DFT results

Within r2SCAN, monoclinic Al2 Au1 La8 in C2/m is found to have a real part ε1 of the complex permittivity for 633 nm light of -9.9 and an Im(ε) at 633 nm of 25. Within r2SCAN+rVV10, tetragonal P1 Te4 Y5 in I4/mmm is found to have a real part ε1 of the complex permittivity for 633 nm light of 3.0 and an Im(ε) at 633 nm of 5.4. monoclinic Al1 Y1 Zn11 in C2/m was studied in r2SCAN, where its real part ε1 of the complex permittivity for 633 nm light equals -3.5 and its Im(ε) at 633 nm equals 46. Pd12CuSn3 in P4/mmm was studied in r2SCAN, where its real part ε1 of the complex permittivity for 633 nm light equals -8.6 and its Im(ε) at 633 nm equals 24. Within r2SCAN, orthorhombic La3 Ni4 Zn4 in Immm is found to have a real part ε1 of the complex permittivity for 633 nm light of -7.1 and an Im(ε) at 633 nm of 22. hexagonal C1 Si3 Ti5 in P63/mcm was studied in r2SCAN, where its real part ε1 of the complex permittivity for 633 nm light equals 7.4 and its Im(ε) at 633 nm equals 21. tetragonal Ge2 H1 La2 Sc2 in I4/mmm was studied in r2SCAN, where its real part ε1 of the complex permittivity for 633 nm light equals 5.8 and its Im(ε) at 633 nm equals 17. Within r2SCAN, rhombohedral Ir1 La2 Ru3 in R-3m is found to have a real part ε1 of the complex permittivity for 633 nm light of -11 and an Im(ε) at 633 nm of 30. orthorhombic Pt1 Ta2 in Fmmm was studied in r2SCAN, where its real part ε1 of the complex permittivity for 633 nm light equals 3.6 and its Im(ε) at 633 nm equals 28. triclinic Au2 In4 Pt1 in P-1 was studied in r2SCAN, where its real part ε1 of the complex permittivity for 633 nm light equals -12 and its Im(ε) at 633 nm equals 21. Within r2SCAN+rVV10, hexagonal Ca1 Sb1 in P-62m is found to have a real part ε1 of the complex permittivity for 633 nm light of 2.8 and an Im(ε) at 633 nm of 3.3. Within r2SCAN, tetragonal Al1 Pt9 Zr2 in P4/mmm is found to have a real part ε1 of the complex permittivity for 633 nm light of 14 and an Im(ε) at 633 nm of 34. Ca2PdIn8 in P4/mmm was studied in r2SCAN, where its real part ε1 of the complex permittivity for 633 nm light equals -23 and its Im(ε) at 633 nm equals 21. Within r2SCAN, orthorhombic Hf1 Nb1 Ta14 in Cmmm is found to have a real part ε1 of the complex permittivity for 633 nm light of -6.0 and an Im(ε) at 633 nm of 6.5. Within r2SCAN, monoclinic Ga3 Mg3 Pt1 in C2/m is found to have a real part ε1 of the complex permittivity for 633 nm light of -10 and an Im(ε) at 633 nm of 25. tetragonal La4 Ni3 Sb8 in P-4m2 was studied in r2SCAN+rVV10, where its real part ε1 of the complex permittivity for 633 nm light equals 0.08 and its Im(ε) at 633 nm equals 9.0. Within r2SCAN, monoclinic Cu1 Pt2 Zn6 in C2/m is found to have a real part ε1 of the complex permittivity for 633 nm light of -11 and an Im(ε) at 633 nm of 18. hexagonal Ag4 Ba1 Sn6 in P-6m2 was studied in r2SCAN, where its real part ε1 of the complex permittivity for 633 nm light equals -17 and its Im(ε) at 633 nm equals 20. Within r2SCAN, orthorhombic Hf1 Ta5 W6 in Immm is found to have a real part ε1 of the complex permittivity for 633 nm light of -2.6 and an Im(ε) at 633 nm of 13. tetragonal Au3 Ca2 Cu1 Zn4 in P-4m2 was studied in r2SCAN, where its real part ε1 of the complex permittivity for 633 nm light equals -17 and its Im(ε) at 633 nm equals 10. tetragonal Au1 Ge4 Ir3 Sr2 in P-4m2 was studied in r2SCAN, where its real part ε1 of the complex permittivity for 633 nm light equals -6.9 and its Im(ε) at 633 nm equals 9.7. orthorhombic Au2 In1 Ni2 in Imma was studied in r2SCAN, where its real part ε1 of the complex permittivity for 633 nm light equals -4.0 and its Im(ε) at 633 nm equals 17. Sr2GaSi3 in Pmm2 was studied in r2SCAN, where its real part ε1 of the complex permittivity for 633 nm light equals 1.3 and its Im(ε) at 633 nm equals 4.1. PtIrTe3 in R-3m was studied in r2SCAN+rVV10, where its real part ε1 of the complex permittivity for 633 nm light equals -0.21 and its Im(ε) at 633 nm equals 17.